DFT results

Q: What does r2SCAN+D4 give for BiBrCdO₂ [No. 63]?
A: The magnetization M is 0.0 Bohr magnetons per atom.

Q: What does r²SCAN give for pyroxene Ge₂NaO₆V?
A: The magnetization M is 0.0 Bohr magnetons per atom.

Q: What does r2SCAN+rVV10 give for CuK₂NbSe₄ [No. 70]?
A: The magnetization M is 0.0 Bohr magnetons per atom.

Q: What does HSE06 give for CuNaSe₃Zr [No. 63]?
A: The magnetization M is 0.0 Bohr magnetons per atom.

Task: estimate the r2SCAN+rVV10 result for F₆K₂Zr [No. 15].
Answer: magnetization M 0.0 Bohr magnetons per atom

Q: What does r2SCAN+U give for GaLiMn₂O₆ [No. 159]?
A: The magnetization M is 0.6 Bohr magnetons per atom.

Task: estimate the r²SCAN result for Li3Sc(BO3)2 [P21/c].
Answer: magnetization M 0.0 Bohr magnetons per atom

Task: estimate the BLYP result for AlMn₂O₆V [No. 146] (remark: not the ground state).
Answer: magnetization M 1.0 Bohr magnetons per atom

Q: What does r2SCAN+rVV10 give for FO₃Ti₂ [No. 38]?
A: The magnetization M is 0.2 Bohr magnetons per atom.

Q: What does HSE06 give for F₂HLi [No. 154]?
A: The magnetization M is 0.0 Bohr magnetons per atom.

Q: What does r²SCAN give for AlO₈Sn₂Ta [No. 3]?
A: The magnetization M is 0.0 Bohr magnetons per atom.

Task: estimate the r²SCAN result for H₄Ni₂Pd₂Sc [No. 12].
Answer: magnetization M 0.0 Bohr magnetons per atom

Task: estimate the r2SCAN+rVV10 result for BrCdHO [No. 156].
Answer: magnetization M 0.0 Bohr magnetons per atom

Q: What does r²SCAN give for BaO₅Ra₂Ti [No. 123]?
A: The magnetization M is 0.0 Bohr magnetons per atom.

Task: estimate the r²SCAN result for Pt2HfGa [Cmcm].
Answer: magnetization M 0.0 Bohr magnetons per atom

Q: What does r²SCAN give for PbCr2S4 [Fd-3m]?
A: The magnetization M is 0.9 Bohr magnetons per atom.